Simulation summary

Hf1 Se2 Te2 Zr1 (space group C2/m, monoclinic), ε_biax = -2.4% in the (100) plane
functional: r2SCAN+rVV10
DOS near E_F (about ±0.2 eV): 0.142 states/eV per atom
E_strained − E_unstrained: 11.48 meV per atom
average in-plane stress (tensile positive): -2.713 GPa

Al1 As2 Bi2 In3 (space group P3m1, trigonal), lattice parameters set to In₃AlAs₂Sb₂ values
functional: vdW-DF-cx
DOS near E_F (about ±0.2 eV): 0.136 states/eV per atom